Computed values

r2SCAN+D3(BJ)-ATM run on LiBSe2 [I-42d] finished: volume of the unit cell = 280.1 Å³, number of formula units Z = 4
SevenNet-0 (machine-learned potential) run on europium disilicide (EuSi2) [P6/mmm, #191] (remark: not the ground state) finished: volume of the unit cell (Z = 1) = 62.44 Å³
r2SCAN run on ScNiAs [P63/mmc] finished: volume of the unit cell = 189.8 Å³, number of atoms in the cell = 12
PET-OMAD-S+D3(BJ) (machine-learned potential) run on BiSbSeTe2 [R3m, #160] finished: volume of the unit cell (hexagonal axes) = 433.5 Å³, number of formula units Z = 3, volume per atom = 28.90 Å³
r2SCAN run on PtAuInBi [P3m1] finished: volume of the unit cell (8 atoms) = 183.0 Å³, volume per atom = 22.88 Å³
r2SCAN+rVV10 run on LaRhBi2 [P4/nmm, #129] finished: volume of the unit cell (8 atoms) = 212.0 Å³, volume per atom = 26.50 Å³
CHGNet 0.3.0 (machine-learned potential) run on Ni15Al4Ge [P4/mmm, #123] finished: volume of the unit cell = 225.4 Å³, number of atoms in the cell = 20, volume per atom = 11.27 Å³
LDA run on MoSSe [P-3m1, #164] finished: volume of the unit cell (Z = 2) = 108.7 Å³